r²SCAN+rVV10 run on tetragonal CuInTe2 (001) on top of tetragonal Bi2OS2 (001) finished: work of separation = 0.19 J/m², shortest distance across = 3.39 Å
MACE-MPA-0 (machine-learned potential) run on orthorhombic HfV2Pd2 (space group #63) finished: formation energy = -0.3 eV per atom
r²SCAN+U run on rocksalt manganous oxide (space group #225) finished: largest atomic moment = 4.25 μB, magnetisation = 0.00 T, lead of parallel spins over the best other order = -71 meV per magnetic atom; vs experiment: ordered moment 5 μB (for Mn, neutron diffraction)
HSE06 run on cupric molybdate-III finished: sizes of the largest moments within atomic spheres (Cu) = 0.76 μB
HSE06 with spin–orbit coupling run on monoclinic GST225 (space group #8) finished: undoped Seebeck coefficient (third, 300 K) = 20 μV/K, undoped Seebeck coefficient (third, 600 K) = 66 μV/K, undoped Seebeck coefficient (third, 900 K) = 98 μV/K
r2SCAN run on tetragonal ZrIr2Ni (space group #123), silver-for-nickel substitution, 1 in 8 finished: density of states within about 0.4 eV of the Fermi level = 0.747 states/eV per atom
HSE06 run on ScAlTeO6 (space group P-31c) finished: calculated band gap = 5.3 eV
r²SCAN shifted to the HSE06 gap run on orthorhombic Ca5Si2As6 (space group #55) finished: calculated onset above band gap = 0.45 eV, onset of direct absorption at 10 per μm = 2.28 eV, direct absorption at 589 nm = 6.7 per μm, efficiency of an ideal solar cell 0.5 μm thick by direct absorption = 17.2 %
r2SCAN run on hexagonal Ta4Cu3 (space group #191) finished: unscreened plasma energy of free electrons = 4.12 eV, least unscreened plasma energy over polarisations = 3.56 eV, plasmonic quality −ε1/ε2 at 633 nm = 0.11, sunlight absorbed by an opaque piece = 34 %, daylight through a 10 nm film = 23 %, mean interband ε2 from 800 to 2500 nm = 60
r²SCAN+U run on monoclinic Ag3CoF6 (space group #14) finished: formation energy = -1.6 eV per atom
r²SCAN with spin–orbit coupling run on LaZrTa3O11 (space group C2) finished: valence spin splitting = 0.00 meV, valence spin splitting coefficient α = 0.06 eV Å, conduction spin splitting = 55 meV
r2SCAN run on orthorhombic ZrCu2 (space group #63) finished: volume = 15 Å³ per atom